DFT results

crystal & space group & theory & result \\
\hline
Ba$_{2}$Pt$_{5}$Ge$_{3}$ & #72 & DFT-r2SCAN & unit-cell volume (Z = 4) 839.2 Å³; volume per atom 20.98 Å³ \\
Cs$_{3}$W$_{2}$I$_{9}$ & #160 & r²SCAN+rVV10 & unit cell volume (hexagonal axes, Z = 3) 1680 Å³ \\